Computed values

CeB4 in P4/mbm | r²SCAN | energy above hull 0.0 meV/atom | cohesive energy 6.41 eV/atom | states at Fermi level 0.56 per eV per atom | unenhanced Sommerfeld coefficient 6.60 mJ/(mol K²) | density 5.80 g/cm³; vs measured: density = 5.74 g/cm³ (theoretical density)
NiFeSrAs₂ in I-4m2, #119 | r²SCAN | energy above hull 0.0 meV/atom | cohesive energy 4.06 eV/atom | states at Fermi level 0.47 per eV per atom | unenhanced Sommerfeld coefficient 5.55 mJ/(mol K²) | density 6.16 g/cm³
Pr2Pd2Cd in P4/mbm | r²SCAN | energy above hull 0.0 meV/atom | states at Fermi level 0.60 per eV per atom | unenhanced Sommerfeld coefficient 7.05 mJ/(mol K²) | density 8.37 g/cm³
InMnRh₂ in P4/mmm, #123 | r²SCAN | energy above hull 27 meV/atom | cohesive energy 4.63 eV/atom | states at Fermi level 0.27 per eV per atom | unenhanced Sommerfeld coefficient 2.56 mJ/(mol K²) | density 10.22 g/cm³
Ba4Zn3In in Pmm2 | r²SCAN | energy above hull 30 meV/atom | cohesive energy 2.14 eV/atom | states at Fermi level 0.68 per eV per atom | unenhanced Sommerfeld coefficient 12.80 mJ/(mol K²) | density 4.89 g/cm³
Ga₃Pt₄RhLa₂ in P-4m2, #115 | r²SCAN | energy above hull 81 meV/atom | cohesive energy 5.42 eV/atom | states at Fermi level 0.68 per eV per atom | unenhanced Sommerfeld coefficient 15.9 mJ/(mol K²) | density 11.84 g/cm³ | formation energy with spin-orbit coupling -0.945 eV/atom
In₃Ni₂Y₃ in P-62m, #189 | r²SCAN | energy above hull 48 meV/atom | cohesive energy 4.14 eV/atom | states at Fermi level 0.64 per eV per atom | unenhanced Sommerfeld coefficient 12.08 mJ/(mol K²) | density 6.87 g/cm³
CaLa2Rh in R-3m | r²SCAN | energy above hull 39 meV/atom | cohesive energy 4.27 eV/atom | states at Fermi level 0.95 per eV per atom | unenhanced Sommerfeld coefficient 8.92 mJ/(mol K²) | density 4.74 g/cm³
IrY₃ in Pnma, #62 | r²SCAN | energy above hull 2 meV/atom | cohesive energy 5.47 eV/atom | states at Fermi level 0.98 per eV per atom | unenhanced Sommerfeld coefficient 9.20 mJ/(mol K²) | density 7.01 g/cm³ | formation energy with spin-orbit coupling -0.593 eV/atom
CeCoSi2 in Cmcm | r²SCAN | energy above hull 0.0 meV/atom | cohesive energy 5.24 eV/atom | states at Fermi level 0.80 per eV per atom | unenhanced Sommerfeld coefficient 7.56 mJ/(mol K²) | density 6.38 g/cm³
Chevrel phase Mo₆TmSe₈ | r²SCAN | energy above hull 27 meV/atom | states at Fermi level 0.49 per eV per atom | unenhanced Sommerfeld coefficient 17.4 mJ/(mol K²) | density 7.47 g/cm³
AuNiNbTi in P4mm, #99 | r²SCAN | energy above hull 61 meV/atom | cohesive energy 5.10 eV/atom | states at Fermi level 0.50 per eV per atom | unenhanced Sommerfeld coefficient 4.72 mJ/(mol K²) | density 10.6 g/cm³ | formation energy with spin-orbit coupling -0.322 eV/atom
Ir₂Ni₁₅Y₂ in R-3m, #166 | r²SCAN | energy above hull 43 meV/atom | cohesive energy 5.04 eV/atom | states at Fermi level 0.94 per eV per atom | unenhanced Sommerfeld coefficient 42.0 mJ/(mol K²) | density 9.95 g/cm³ | formation energy with spin-orbit coupling -0.189 eV/atom
PdMg₆Sb₂ in P-62m, #189 | r²SCAN | energy above hull 44 meV/atom | cohesive energy 2.59 eV/atom | states at Fermi level 0.44 per eV per atom | unenhanced Sommerfeld coefficient 9.36 mJ/(mol K²) | density 4.17 g/cm³ | formation energy with spin-orbit coupling -0.429 eV/atom
Pt₅RhBa₁₂ in C2/m, #12 | r2SCAN+rVV10 | energy above hull 1 meV/atom | cohesive energy 4.10 eV/atom | states at Fermi level 0.40 per eV per atom | unenhanced Sommerfeld coefficient 16.9 mJ/(mol K²) | density 5.74 g/cm³ | formation energy with spin-orbit coupling -0.544 eV/atom
PdFeSrAs₂ in I-4m2, #119 | r²SCAN | energy above hull 40 meV/atom | cohesive energy 3.96 eV/atom | states at Fermi level 0.45 per eV per atom | unenhanced Sommerfeld coefficient 5.35 mJ/(mol K²) | density 6.55 g/cm³